Computed values

[PET-OMAD-S (machine-learned potential)] cubic AlTa₃ [Pm-3n]: unit-cell volume = 136.5 Å³, number of atoms in the cell = 8
[r2SCAN] tetragonal Nb₂Ni [I4/mcm]: unit-cell volume = 186.8 Å³, number of atoms in the cell = 12
[SevenNet-0 (machine-learned potential)] tetragonal Fe₂I₂OSe [P4mm]: unit-cell volume (Z = 1) = 138.3 Å³, volume per atom = 23.04 Å³
[r2SCAN] tetragonal MnPd₈ [I4/mmm]: unit-cell volume (18 atoms) = 268.3 Å³
[PET-OMAD-S (machine-learned potential)] AgLi3H8N4 [I-4]: unit-cell volume (Z = 2) = 268.1 Å³
[r2SCAN] orthorhombic Cd₂Mn [Immm]: unit-cell volume (6 atoms) = 115.3 Å³
[r2SCAN] tetragonal CrRu₄Ti₃ [P4/mmm]: unit-cell volume (Z = 1) = 113.4 Å³, volume per atom = 14.18 Å³
[r2SCAN] orthorhombic ordered PbHf₀.₅Ti₀.₅O₃ [Pmm2]: unit-cell volume (10 atoms) = 136.0 Å³, volume per atom = 13.60 Å³
[r2SCAN] tetragonal BaLa₃ [P4/mmm]: unit-cell volume = 167.1 Å³, number of atoms in the cell = 4, volume per atom = 41.77 Å³
[PBE] matlockite-type SrFCl [P4/nmm]: unit-cell volume (6 atoms) = 123.6 Å³, volume per atom = 20.60 Å³
[r2SCAN+U] Sr2MgCrO6 [Fm-3m]: unit-cell volume = 459.2 Å³, number of formula units Z = 4, volume per atom = 11.48 Å³
[rVV10] fluorite silicon dioxide: unit-cell volume (Z = 4) = 97.59 Å³
[rev-vdW-DF2] trigonal PtSn₂TaTe₈ [P3m1]: unit-cell volume (12 atoms) = 346.3 Å³
[PBEsol] monoclinic Co₃Ga₂Sn₂ [C2/m] (remark: doubtful: it relaxed to a cell whose proportions differ from the given one's by over 8%): unit-cell volume = 205.7 Å³, number of atoms in the cell = 14
[r2SCAN-L] tetragonal LuN₃Zr₂ [I4/mmm]: unit-cell volume (Z = 2) = 149.3 Å³, volume per atom = 12.44 Å³
[PBEsol] rhombohedral BMg₂O₆V [R3]: unit-cell volume (hexagonal axes, 30 atoms) = 285.2 Å³, volume per atom = 9.507 Å³
[PET-OMat-S (machine-learned potential)] monoclinic ordered Cs₀.₅Rb₁.₅TlAgTe₂ [Pm]: unit-cell volume (12 atoms) = 488.8 Å³
[r2SCAN] monoclinic LaRh₃Sb₂ [C2/m]: unit-cell volume = 723.2 Å³, number of atoms in the cell = 36
[PBEsol] TaVNi2Al2 [P-4m2]: unit-cell volume (6 atoms) = 89.50 Å³
[PBEsol] elemental silicon-I: unit-cell volume (8 atoms) = 160.3 Å³, volume per atom = 20.04 Å³
[PBEsol] trigonal C₄NbSi₃ [P3m1]: unit-cell volume = 89.78 Å³, number of formula units Z = 1, volume per atom = 11.22 Å³
[PBE] tetragonal Al₂BaRh₂ [I4/mmm]: unit-cell volume = 212.7 Å³, number of atoms in the cell = 10, volume per atom = 21.27 Å³
[r2SCAN] monoclinic AlGd₂LuS₆ [P2₁/c]: unit-cell volume (20 atoms) = 423.6 Å³, volume per atom = 21.18 Å³
[PBEsol] trigonal Co₂P₂Ti [P-3m1]: unit-cell volume = 63.11 Å³, number of formula units Z = 1